rocksaline MgMoN$_{2}$ was studied in r2SCAN, where its r²SCAN energy gap without spin-orbit interaction equals 0.84 eV. tetragonal magnesium ruthenium germanide MgRu$_{2}$Ge$_{2}$ (No. 139) was studied in r2SCAN, where its ΔH$_{f}$ equals -0.3 eV atom⁻¹. Within r2SCAN, rhombohedral β-CuCNS ([11$\bar{2}$0] axis strained uniaxially by +2%) is found to have a low-frequency dielectric constant of 5. monoclinic intermetallic Ba$_{2}$PtAu (No. 11) was studied in r2SCAN, where its average interband contribution to Im(ε) in the 800–2500 nm range equals 6.5. Within HSE06 + spin-orbit coupling, cubic BaBiO3 (Fm-3m) is found to have an intrinsic thermopower at 300 K with a scattering rate proportional to the density of states of -433 uV/K, an intrinsic thermopower at 600 K with a scattering rate proportional to the density of states of -235 uV/K and an intrinsic thermopower at 900 K with a scattering rate proportional to the density of states of -171 uV/K. Within r2SCAN, Li2SrCu2As2 (R-3m) is found to have a reflectivity for light of wavelength 450 nm of 38 %, a reflectivity for light of wavelength 550 nm of 38 %, a reflectivity for light of wavelength 633 nm of 38 % and a reflectivity for light of wavelength 650 nm of 38 %. Within r2SCAN, orthorhombic YScO$_{3}$ (yttrium orthoscandate) (No. 62) is found to have a calculated minimum vertical gap between the valence and conduction bands of 5.05 eV. Within r2SCAN+rVV10, an isolated sheet of hexagonal AlB$_{2}$N$_{3}$ (No. 193) (layer number N = 1) is found to have a CBM depth below vacuum of 1.3 eV.